First-principles data

* Np12Ir7 (R-3): DFT (r2SCAN) net moment 49.62 μB/formula unit
* copper zinc oxide (CuZn2O3) (P2/m, No. 10): DFT (r2SCAN) (remark: the magnetic order is undecided) net magnetic moment 0.00 μB per formula unit
* BaIr2O12Ru2Sr (C2, No. 5): BEEF-vdW (remark: another spin order may be lower) magnetic moment 2.01 μB per formula unit
* A15 BiNb3: r2SCAN+rVV10 magnetic moment per formula unit 0.00 μB
* Cr-Ir-Au compound CrIrAu2 (P4/mmm, No. 123): hybrid DFT (HSE06) (remark: another spin order may be lower) magnetic moment 3.64 μB per formula unit
* Cr-Rh compound Cr3Rh5 (Amm2, No. 38): r2SCAN+rVV10 total spin moment per formula unit 6.81 μB
* potassium palladium chromium fluoride (KPdCrF6) (C2, No. 5): r2SCAN+U magnetic moment 1.00 μB per formula unit
* Sc-Ni-Ga compound Sc2Ni9Ga (P4/mmm, No. 123): DFT-PBEsol (remark: another spin order may be lower) net magnetisation 1.57 μB per formula unit
* Po3Sb2 (R-3m, No. 166): r2SCAN+D4 magnetic moment 0.00 μB/formula unit
* CoRuSbTe3 (P21, No. 4): r2SCAN+rVV10 magnetic moment 0.00 μB per formula unit
* Rh-Ni compound Rh3Ni4 (I4/mmm, No. 139): r2SCAN+rVV10 magnetic moment 6.12 μB/formula unit
* tin vanadium oxide (SnV4O12) (P2/c, No. 13): hybrid DFT (HSE06) net moment 0.00 μB/formula unit
* InSb2S4I (C2/m): r2SCAN+rVV10 M_tot per f.u. 0.00 Bohr magnetons
* AlSi2 (I41/amd): DFT (r2SCAN) net moment per formula unit 0.00 μB
* K2O5U (Immm, No. 71): r2SCAN+rVV10 total magnetic moment 0.00 μB/formula unit
* Hf5AlPb2 (I4/mcm): r2SCAN+rVV10 total magnetic moment per formula unit 0.00 μB
* Zr-Ga compound Zr2Ga3 (Fdd2, No. 43): DFT (r2SCAN) magnetic moment 0.00 μB/formula unit
* mercury vanadium fluoride (HgVF5) (C2/c, No. 15): PBE+U net magnetic moment 0.00 μB per formula unit
* Ni-Zn compound Ni3Zn (Pm-3m, No. 221): DFT-PBEsol net magnetisation 1.19 μB per formula unit
* Fe2Co2Pd3Ni (P2/m): WC (remark: another spin order may be lower) net moment per formula unit 11.31 μB
* uranium molybdenum carbide (UMoC2) (Pnma, No. 62): DFT (r2SCAN) magnetic moment 0.00 μB per formula unit
* HfNTe (P4/nmm, No. 129): DFT (r2SCAN) total magnetic moment per formula unit 0.00 μB
* Au-Ga-Al compound Au2GaAl3 (Pn-3m, No. 224): DFT-PBEsol total magnetic moment per formula unit 0.00 μB
* copper indium gallium oxide (CuInGa4O8) (F-43m, No. 216): DFT-PBEsol magnetic moment 0.08 μB per formula unit